DFT results

Q: What does PBEsol give for Sr2Rh3Pd intermetallic (space group R-3m)?
A: The unit cell volume (hexagonal axes, Z = 3) is 336.1 Å³.

Q: What does PET-OMat-S (machine-learned potential) give for Cu3TeS3Cl (space group R3m)?
A: The unit cell volume (hexagonal axes) is 489.9 Å³ and the number of atoms in the cell is 24.

Q: What does rigid-ion Morse (force field) give for CaGe4O9 (space group C2)?
A: The unit-cell volume (28 atoms) is 358.3 Å³.

Q: What does r²SCAN+rVV10 give for cesium telluride (CsTe4) (space group P21/c)?
A: The unit cell volume (20 atoms) is 810.4 Å³.

Q: What does PET-MAD-S 1.6 (machine-learned potential) give for calcium silver arsenide (CaAgAs) (space group P63/mmc)?
A: The unit cell volume is 134.4 Å³ and the number of atoms in the cell is 6.

Task: estimate the PBE result for tin platinum selenide (SnPtSe4) (space group Imma).
Answer: unit cell volume (Z = 4) 636.4 Å³

Task: estimate the r2SCAN result for Fe2UO6 (space group P42/mnm).
Answer: unit cell volume (Z = 2) 209.5 Å³

Task: estimate the MACE-MPA-0+D3(BJ) (machine-learned potential) result for Sc2BiAlO6 (space group R3).
Answer: unit cell volume (hexagonal axes, Z = 3) 360.3 Å³